Calculated properties

scandium nickel arsenide Sc$_{2}$NiAs (Amm2, orthorhombic) by r2SCAN, harmonic, at constant volume → isochoric heat capacity at 298 K from r2SCAN harmonic lattice dynamics 93.6 J/(mol K)
lanthanum lead telluride LaPb$_{3}$Te$_{4}$ (Pm-3m, cubic) by DFT-PBEsol → mean linear expansion coefficient α at room temperature 16.50 ×10⁻⁶ K⁻¹, mode-averaged Grüneisen parameter at room temperature 1.858, heat capacity at room temperature under constant pressure 205.92 J/(mol K), entropy at 298.15 K 429.28 J/(mol K)
In$_{4}$SbP$_{3}$ (P-43m, cubic) by DFT-PBEsol → mean linear expansion coefficient α at room temperature 4.885 ×10⁻⁶ K⁻¹, mode-averaged Grüneisen parameter at room temperature 0.617, heat capacity at room temperature under constant pressure 185.44 J/(mol K), entropy at 298.15 K 284.48 J/(mol K)
BaBiO$_{2}$Cl (Cmcm, orthorhombic) by PET-OMAD, quasi-harmonic to first order, at constant pressure (on a structure that the potential relaxed and DFT didn't) → molar heat capacity C$_{p}$ at room temperature using a machine-learning force field 117.0 J/(mol K)
BaHI (P4/nmm, tetragonal) by DFT-PBEsol → entropy at 298.15 K 105.96 J/(mol K)
Ca2Ti3O8 (C2/m), temperature: 300 by PET-MAD, anharmonic (SCPH), at 300 K, on a structure that the potential relaxed and DFT didn't → SCPH atomic volume at room temperature using a machine learning interatomic potential 12.42 A^3/atom, lattice vibrational entropy at room temperature (SCPH, ML force field) 220 J/(mol K)
Li$_{5}$Te$_{2}$Br (P3m1, trigonal) by PBEsol, quasi-harmonic to first order, at constant pressure, with the electrons' part, if any → isobaric heat capacity C$_{p}$ at room temperature (PBEsol) 185.6 J/(mol K)
Mg3In2N4 (P-3m1) by a learned potential, harmonic, on a structure that the potential relaxed and DFT didn't → upper-to-lower edge frequency ratio of the lowest phonon band gap (machine-learning potential, 1 if no gap) 1.04, E$_{ZP}$ (ML potential) 65.0 meV/atom, vibrational entropy at 298 K by a learned potential 176.4 J/(mol K)
CsCl-type IrAl, at 5 GPa by DFT-PBE → mean linear expansion coefficient α at room temperature 7.499 ×10⁻⁶ K⁻¹, mode-averaged Grüneisen parameter at room temperature 2.049, heat capacity at room temperature under constant pressure 45.48 J/(mol K), entropy at 298.15 K 54.86 J/(mol K)
Mo, at 7.5 GPa by DFT-PBE → mean linear expansion coefficient α at room temperature 4.635 ×10⁻⁶ K⁻¹, mode-averaged Grüneisen parameter at room temperature 1.595, heat capacity at room temperature under constant pressure 23.75 J/(mol K), entropy at 298.15 K 28.50 J/(mol K) [measured: Mo (Im-3m) at ambient pressure: Grüneisen parameter 1.52, heat capacity 24.1 J/(mol K), standard entropy 28.7 J/(mol K) (298 K); Mo (bcc, Im-3m) at ambient pressure: linear thermal expansion coefficient 5.1 10⁻⁶/K (293 K)]
barium titanium tin oxide Ba$_{4}$Ti$_{3}$SnO$_{12}$ (Cm, monoclinic) by r2SCAN+rVV10, harmonic, at constant volume → isochoric heat capacity at 298 K from r2SCAN harmonic lattice dynamics 404 J/(mol K)
rocksalt ZrC, at 8 GPa by DFT-PBEsol → mean linear expansion coefficient α at room temperature 4.511 ×10⁻⁶ K⁻¹, mode-averaged Grüneisen parameter at room temperature 1.467, heat capacity at room temperature under constant pressure 37.00 J/(mol K), entropy at 298.15 K 31.28 J/(mol K) [measured: ZrC (B1, Fm-3m) at ambient pressure: linear thermal expansion coefficient 7 10⁻⁶/K (mean coefficient); ZrC (Fm-3m) at ambient pressure: heat capacity 36.509 J/(mol K) (298 K); ZrC (cubic, Fm-3m) at ambient pressure: standard entropy 33.3 J/(mol K) (298 K)]
chalcopyrite CuGaTe2 (I-42d) by DFT-PBEsol → lowest zone-centre optic mode frequency (negative when imaginary) 55.00 cm^-1, mean linear expansion coefficient α at room temperature 8.141 ×10⁻⁶ K⁻¹, mode-averaged Grüneisen parameter at room temperature 0.919, heat capacity at room temperature under constant pressure 96.48 J/(mol K), entropy at 298.15 K 161.08 J/(mol K) [measured: linear thermal expansion coefficient 6.9 10⁻⁶/K (chalcopyrite, 300 K)]
cesium bismuth copper sulfide CsBi$_{2}$CuS$_{4}$ (Cmcm, orthorhombic), element: Cu by PBEsol, harmonic → ω$_{upper}$/ω$_{lower}$ for the first phonon band gap (PBEsol, 1 if none) 1.16, phonon zero-point energy (ZPE) with the PBEsol functional 25.1 meV/atom, S$_{vib}$ (298 K, PBEsol) 329.6 J/(mol K), average Cu vibrational frequency (PBEsol) 111 cm^-1, PBEsol average force constant of copper 62 N/m, Cu RMS thermal displacement per Cartesian direction at 0 K from PBEsol 0.0546 angstrom
Nowotny–Juza LiZnP by PET-OMAD-S (machine-learned potential) → mean linear expansion coefficient α at room temperature 16.68 ×10⁻⁶ K⁻¹, mode-averaged Grüneisen parameter at room temperature 1.445, heat capacity at room temperature under constant pressure 66.42 J/(mol K), entropy at 298.15 K 73.68 J/(mol K)
VRuN (P4/nmm) by PET-OMAD-S (machine-learned potential) → lowest zone-centre optic mode frequency (negative when imaginary) 83.24 cm^-1, mean linear expansion coefficient α at room temperature 8.294 ×10⁻⁶ K⁻¹, mode-averaged Grüneisen parameter at room temperature 2.273, heat capacity at room temperature under constant pressure 60.75 J/(mol K), entropy at 298.15 K 63.18 J/(mol K)
B1 HfC by DFT-PBEsol → mean linear expansion coefficient α at room temperature 5.274 ×10⁻⁶ K⁻¹, mode-averaged Grüneisen parameter at room temperature 1.578, heat capacity at room temperature under constant pressure 37.92 J/(mol K), entropy at 298.15 K 39.16 J/(mol K) [measured: linear thermal expansion coefficient 6.6 10⁻⁶/K (fcc), heat capacity 34.4 J/(mol K) (298.15 K), standard entropy 41.21 J/(mol K) (298 K)]
rubidium lead fluoride RbPbF$_{3}$ (Pnma, orthorhombic) by PET-MAD, harmonic (on a structure that the potential relaxed and DFT didn't) → upper-to-lower edge frequency ratio of the lowest phonon band gap (machine-learning potential, 1 if no gap) 1, E$_{ZP}$ (ML potential) 24.3 meV/atom, vibrational entropy at 298 K by a learned potential 213.0 J/(mol K), harmonic heat capacity at 298 K by a learned potential 119.0 J/(mol K)
Y-Ir-Al compound Y$_{2}$Ir$_{3}$Al$_{9}$ (Cmcm, orthorhombic) by r2SCAN, quasi-harmonic to first order, at constant pressure, with the electrons' part, if any → constant-pressure heat capacity C$_{p}$ at room temperature computed with the r2SCAN functional 316 J/(mol K)
wurtzite GaP (P63mc) by DFT-PBEsol → lowest zone-centre optic mode frequency (negative when imaginary) 73.16 cm^-1, mean linear expansion coefficient α at room temperature 4.811 ×10⁻⁶ K⁻¹, in-plane (⊥ c) coefficient of linear thermal expansion at room temperature 4.737 ×10⁻⁶ K⁻¹, linear thermal expansivity along c at room temperature 4.960 ×10⁻⁶ K⁻¹, mode-averaged Grüneisen parameter at room temperature 0.672, heat capacity at room temperature under constant pressure 43.78 J/(mol K) [measured: GaP (F-43m): Grüneisen parameter 0.76 (high-temperature value, thermal expansion), heat capacity 43.2 J/(mol K) (300 K); GaP (cubic, F-43m): linear thermal expansion coefficient 5.3 10⁻⁶/K; GaP (zincblende, F-43m): linear thermal expansion coefficient 5.3 10⁻⁶/K (single crystal, 300 K, n-type, 1-8e16 cm-3)]
Ir$_{2}$GeSi (Pmc2$_{1}$, orthorhombic) by r2SCAN, harmonic → upper-to-lower edge frequency ratio of the lowest phonon band gap (r2SCAN, 1 if no gap) 1, r2SCAN ZPE 35.0 meV/atom, r2SCAN phonon entropy S$_{ph}$(298 K) 131.2 J/(mol K)
fcc Pb by DFT-PBEsol → mean linear expansion coefficient α at room temperature 22.86 ×10⁻⁶ K⁻¹, heat capacity at room temperature under constant pressure 26.38 J/(mol K), entropy at 298.15 K 62.38 J/(mol K) [measured: linear thermal expansion coefficient 29 10⁻⁶/K (at STP), heat capacity 26 J/(mol K) (273 K), standard entropy 64.81 J/(mol K) (298.15 K)]
osmium beryllium germanide OsBeGe (Fdd2, orthorhombic), element: Ge by PBEsol, harmonic → ω$_{upper}$/ω$_{lower}$ for the first phonon band gap (PBEsol, 1 if none) 1.06, phonon zero-point energy (ZPE) with the PBEsol functional 49.8 meV/atom, S$_{vib}$ (298 K, PBEsol) 72.6 J/(mol K), average Ge vibrational frequency (PBEsol) 218 cm^-1, PBEsol average force constant of germanium 230 N/m, Ge RMS thermal displacement per Cartesian direction at 0 K from PBEsol 0.0349 angstrom
CsKTa2S6 (P1), element: K by a learned potential, harmonic, at constant volume, on a structure that the potential relaxed and DFT didn't → harmonic heat capacity at 298 K by a learned potential 228 J/(mol K)